First-principles data

Crystal  Symmetry  Functional  Result
AgAu2Sn6  C2/m  r²SCAN  electric field gradient Vzz at Ag 9.85 ×10²¹ V/m²; EFG asymmetry parameter η at the Ag site 0.26
Ba6IrAg2  P21/c  r²SCAN  electric field gradient Vzz at Ag 3.42 ×10²¹ V/m²; EFG asymmetry parameter η at the Ag site 0.78
Ag5Rh2F12  C2/m  r²SCAN  electric field gradient Vzz at Rh -13.5 ×10²¹ V/m²; EFG asymmetry parameter η at the Rh site 0.21
SrAgP  P63/mmc  r²SCAN  electric field gradient Vzz at P -3.54 ×10²¹ V/m²; EFG asymmetry parameter η at the P site 0.00
Pd2CuAu3In3  P-62m  r²SCAN  electric field gradient Vzz at Pd 1.99 ×10²¹ V/m²; EFG asymmetry parameter η at the Pd site 0.00; absolute value of the nuclear quadrupole coupling constant of palladium 31.8 MHz; highest Pd NQR frequency 9.54 MHz; electric field gradient Vzz at In -6.86 ×10²¹ V/m²; EFG asymmetry parameter η at the In site 0.59
Ra2CaOsO6  Fm-3m  r²SCAN  electric field gradient Vzz at O 4.13 ×10²¹ V/m²; EFG asymmetry parameter η at the O site 0.38; absolute value of the nuclear quadrupole coupling constant of oxygen 2.56 MHz; highest O NQR frequency 0.747 MHz
RbNaTiBr6  P312  r²SCAN+rVV10  electric field gradient Vzz at Rb -1.11 ×10²¹ V/m²; EFG asymmetry parameter η at the Rb site 0.00; absolute value of the nuclear quadrupole coupling constant of rubidium 3.59 MHz; highest Rb NQR frequency 1.80 MHz; electric field gradient Vzz at Na 0.25 ×10²¹ V/m²; EFG asymmetry parameter η at the Na site 0.00
Sr2AgAu3Sb4  P-4m2  r²SCAN+rVV10  electric field gradient Vzz at Sr 1.50 ×10²¹ V/m²; EFG asymmetry parameter η at the Sr site 0.11; absolute value of the nuclear quadrupole coupling constant of strontium 11.1 MHz; highest Sr NQR frequency 1.85 MHz; electric field gradient Vzz at Ag -3.22 ×10²¹ V/m²; EFG asymmetry parameter η at the Ag site 0.00
SrSiTeO6  P-31c  r²SCAN  electric field gradient Vzz at Sr -7.21 ×10²¹ V/m²; EFG asymmetry parameter η at the Sr site 0.00; absolute value of the nuclear quadrupole coupling constant of strontium 53.2 MHz; highest Sr NQR frequency 8.86 MHz; electric field gradient Vzz at Si 0.147 ×10²¹ V/m²; EFG asymmetry parameter η at the Si site 0.00
(NH4)2NbOF5  C2/c  r²SCAN+rVV10  electric field gradient Vzz at Nb -6.95 ×10²¹ V/m²; EFG asymmetry parameter η at the Nb site 0.44; absolute value of the nuclear quadrupole coupling constant of niobium 53.8 MHz; highest Nb NQR frequency 8.82 MHz; electric field gradient Vzz at O -3.56 ×10²¹ V/m²; EFG asymmetry parameter η at the O site 0.38
SrTiOsO6  C2  r²SCAN  electric field gradient Vzz at Ti -2.62 ×10²¹ V/m²; EFG asymmetry parameter η at the Ti site 0.97; absolute value of the nuclear quadrupole coupling constant of titanium 15.7 MHz; highest Ti NQR frequency 3.01 MHz
KSnS3  P-1  r²SCAN+rVV10  electric field gradient Vzz at K 0.72 ×10²¹ V/m²; EFG asymmetry parameter η at the K site 0.62; absolute value of the nuclear quadrupole coupling constant of potassium 1.05 MHz; highest K NQR frequency 0.558 MHz; electric field gradient Vzz at Sn -4.56 ×10²¹ V/m²; EFG asymmetry parameter η at the Sn site 0.41
Cd2(SO4)(OH)2  C2/c  r²SCAN  electric field gradient Vzz at S -0.91 ×10²¹ V/m²; EFG asymmetry parameter η at the S site 0.71; absolute value of the nuclear quadrupole coupling constant of sulfur 1.52 MHz; highest S NQR frequency 0.822 MHz
Na2Ni2PtO6  C2/m  r²SCAN+U  electric field gradient Vzz at Na -1.11 ×10²¹ V/m²; EFG asymmetry parameter η at the Na site 0.58; absolute value of the nuclear quadrupole coupling constant of sodium 2.78 MHz; highest Na NQR frequency 1.47 MHz; electric field gradient Vzz at Ni -5.17 ×10²¹ V/m²; EFG asymmetry parameter η at the Ni site 0.28
C12H21BrO3  P-1  r²SCAN+rVV10  electric field gradient Vzz at Br 65.8 ×10²¹ V/m²; EFG asymmetry parameter η at the Br site 0.03; absolute value of the nuclear quadrupole coupling constant of bromine 491 MHz; highest Br NQR frequency 246 MHz
Sb2TeSe5  Cmcm  r²SCAN+rVV10  electric field gradient Vzz at Sb -6.03 ×10²¹ V/m²; EFG asymmetry parameter η at the Sb site 0.01; absolute value of the nuclear quadrupole coupling constant of antimony 79.2 MHz; highest Sb NQR frequency 23.7 MHz; electric field gradient Vzz at Te 9.75 ×10²¹ V/m²; EFG asymmetry parameter η at the Te site 0.70